Crystal & Space group & Functional & Result \\
\hline
Nb3Ni2Al7 & Fmmm & PBEsol & conventional cell volume (48 atoms) 718.0 Å³ \\
Ni2SiTe4 & R-3m & r2SCAN+rVV10 & cell volume (hexagonal axes, Z = 18) 2766 Å³ \\
CaH₄O₂BrCl & Imm2, no. 44 & PBEsol & cell volume (Z = 2) 314.8 Å³ \\
Pt₃TiSiGe & P6̄m2, no. 187 & MACE-MPA-0 (machine-learned potential) & unit cell volume 91.11 Å³; number of atoms in the cell 6 \\
Pb4SSeTe2 & R3m & PBEsol & unit-cell volume (hexagonal axes) 721.3 Å³; number of formula units Z 3 \\
GeSi3 & Pmn21 & Tersoff (force field) & volume of the conventional unit cell 165.1 Å³; number of formula units Z 2 \\
Al₃CuMo₄ & P3m1, no. 156 & PBEsol & unit cell volume 119.3 Å³; number of atoms in the cell 8 \\
Sn₃AsO₄F₃ & R3, no. 146 & PBEsol & cell volume V (hexagonal axes, 33 atoms) 587.3 Å³ \\
Ti5Te4 & I4/m & r2SCAN+rVV10 & cell volume V 403.7 Å³; number of formula units Z 2 \\
AuSe & C2/m & PBEsol & volume of the unit cell (8 atoms) 177.8 Å³ \\
CoMo₅W₂ & Pmmm, no. 47 & PET-OMat-S (machine-learned potential) & cell volume V 122.5 Å³; number of formula units Z 1 \\
Ba4Zr3TiO12 & Im-3m & r2SCAN+rVV10 & cell volume 568.4 Å³; number of formula units Z 2 \\
AlB3N4 & Pmm2 & PBE+D3(BJ) & unit-cell volume 78.75 Å³; number of atoms in the cell 8 \\
VO & P4/nmm, no. 129 & mBEEF & cell volume V (Z = 2) 35.29 Å³ \\
Ba₂Tl₂S₃ & I2₁3, no. 199 & r2SCAN & unit cell volume (Z = 4) 878.4 Å³ \\
SnSi₅ & P3m1, no. 156 & PBE & cell volume (Z = 1) 136.4 Å³ \\
Cd₃Sn₃STe₅ & Cm, no. 8 & PET-OMAD-S (machine-learned potential) & unit-cell volume 667.2 Å³; number of formula units Z 2 \\
Lu4SnN2S & P-6m2 & r2SCAN+SOC & volume of the unit cell (8 atoms) 140.5 Å³ \\
BaMnIrO6 & P312 & r2SCAN+U & volume of the conventional unit cell 130.1 Å³; number of atoms in the cell 9 \\
Sr2TaP2 & Pnma & r2SCAN+rVV10 & unit-cell volume (Z = 12) 1549 Å³; volume per atom 25.82 Å³ \\
kotulskite (PdTe) & P6₃/mmc, no. 194 & PBEsol & cell volume V 84.08 Å³; number of atoms in the cell 4 \\
SnGeSi4 & Imm2 & r2SCAN & cell volume V 272.4 Å³; number of atoms in the cell 12 \\
Hf3Pt & Pm-3n & SOGGA & conventional cell volume 150.3 Å³; number of formula units Z 2; volume per atom 18.78 Å³ \\
PdPtSi & P3m1, no. 156 & PBE & cell volume 93.34 Å³; number of atoms in the cell 6; volume per atom 15.56 Å³ \\
Pb₂TlNa & P4/mmm, no. 123 & r2SCAN & cell volume V (Z = 1) 115.5 Å³ \\
BaMgHfSe4 & P4/nbm & r2SCAN & volume of the unit cell 454.9 Å³; number of atoms in the cell 14; volume per atom 32.49 Å³ \\
ScLaSb₂ & R3̄m, no. 166 & r2SCAN & unit cell volume (hexagonal axes) 361.7 Å³; number of atoms in the cell 12 \\
rock-salt MnTe & - & r2SCAN & volume of the conventional unit cell 197.8 Å³; number of formula units Z 4 \\
CrZr₂HfF₁₂ & R3̄m, no. 166 & PBEsol & volume of the unit cell (hexagonal axes) 858.3 Å³; number of formula units Z 3 \\
BiTeCl & P6₃mc, no. 186 & r2SCAN & unit-cell volume 208.5 Å³; number of atoms in the cell 6 \\
HfSiS & P4/nmm & PBE & cell volume 100.7 Å³; number of formula units Z 2 \\
kesterite-type ZnCu₂GeS₄ & - & LDA & cell volume V 281.9 Å³; number of formula units Z 2; volume per atom 17.62 Å³ \\